{"compound": "Ir2In9", "space_group": "P21/c, no. 14", "method": "r2SCAN meta-GGA", "DOS at EF with SOC [per eV per atom]": 0.26}
{"compound": "AcCuO3", "space_group": "Pm-3m, no. 221", "method": "r2SCAN meta-GGA", "DOS at EF with SOC [per eV per atom]": 0.07}
{"compound": "Nb3WMo", "space_group": "C2/m, no. 12", "method": "r2SCAN meta-GGA", "DOS at EF with SOC [per eV per atom]": 0.70}
{"compound": "FeCuSb4", "space_group": "P2/m, no. 10", "method": "r2SCAN meta-GGA", "DOS at EF with SOC [per eV per atom]": 0.43}
{"compound": "La2RhIrAl4", "space_group": "Amm2, no. 38", "method": "r2SCAN meta-GGA", "DOS at EF with SOC [per eV per atom]": 0.60, "binding energy per atom relative to free atoms (SOC included) [eV/atom]": 5.07}
{"compound": "Pt2Ga", "space_group": "Fm-3m, no. 225", "method": "r2SCAN meta-GGA", "DOS at EF with SOC [per eV per atom]": 0.34}
{"compound": "Th2Tl", "space_group": "I4/mcm, no. 140", "method": "r2SCAN meta-GGA", "DOS at EF with SOC [per eV per atom]": 0.80}
{"compound": "Ta4NbSn2", "space_group": "R-3m", "method": "r2SCAN meta-GGA", "DOS at EF with SOC [per eV per atom]": 0.62}
{"compound": "La2NbPt3Ge4", "space_group": "P-4m2, no. 115", "method": "r2SCAN meta-GGA", "DOS at EF with SOC [per eV per atom]": 0.36}
{"compound": "Ca6RhAu2", "space_group": "P-62m", "method": "r2SCAN meta-GGA", "DOS at EF with SOC [per eV per atom]": 0.37}
{"compound": "PuWN3", "space_group": "Ama2, no. 40", "method": "r2SCAN meta-GGA", "DOS at EF with SOC [per eV per atom]": 0.22}
{"compound": "TaMo4Se10", "space_group": "P1, no. 1", "method": "r2SCAN+rVV10", "DOS at EF with SOC [per eV per atom]": 0.28}
{"compound": "V2PdPt3", "space_group": "Pmm2, no. 25", "method": "r2SCAN meta-GGA", "DOS at EF with SOC [per eV per atom]": 0.52}
{"compound": "Hf2Ti3Ni2", "space_group": "C2/m", "method": "r2SCAN meta-GGA", "DOS at EF with SOC [per eV per atom]": 0.66, "binding energy per atom relative to free atoms (SOC included) [eV/atom]": 5.23}
{"compound": "LaRhPt2", "space_group": "R-3m, no. 166", "method": "r2SCAN meta-GGA", "DOS at EF with SOC [per eV per atom]": 0.62, "binding energy per atom relative to free atoms (SOC included) [eV/atom]": 5.73}
{"compound": "Ca3PdSn3", "space_group": "C2/m, no. 12", "method": "r2SCAN meta-GGA", "DOS at EF with SOC [per eV per atom]": 0.29}
{"compound": "Mg14CuBi", "space_group": "P-6m2, no. 187", "method": "r2SCAN meta-GGA", "DOS at EF with SOC [per eV per atom]": 0.38}
{"compound": "RhIrPt6", "space_group": "C2/m, no. 12", "method": "r2SCAN meta-GGA", "DOS at EF with SOC [per eV per atom]": 1.37, "binding energy per atom relative to free atoms (SOC included) [eV/atom]": 5.29}
{"compound": "Y2ScZrSb2", "space_group": "Immm", "method": "r2SCAN+rVV10", "DOS at EF with SOC [per eV per atom]": 0.76}
{"compound": "Ni2Rh3Pt", "space_group": "C2/m, no. 12", "method": "r2SCAN meta-GGA", "DOS at EF with SOC [per eV per atom]": 1.18, "binding energy per atom relative to free atoms (SOC included) [eV/atom]": 5.01}
{"compound": "LaNi2Pt", "space_group": "R-3m", "method": "r2SCAN meta-GGA", "DOS at EF with SOC [per eV per atom]": 0.74, "binding energy per atom relative to free atoms (SOC included) [eV/atom]": 5.06}
{"compound": "Sc2IrPt3Ge4", "space_group": "P-4m2, no. 115", "method": "r2SCAN meta-GGA", "DOS at EF with SOC [per eV per atom]": 0.50}
{"compound": "MnAu2Zn6", "space_group": "C2/m, no. 12", "method": "r2SCAN meta-GGA", "DOS at EF with SOC [per eV per atom]": 0.30}
{"compound": "Pt2GaGe", "space_group": "Pmmn", "method": "r2SCAN meta-GGA", "DOS at EF with SOC [per eV per atom]": 0.33}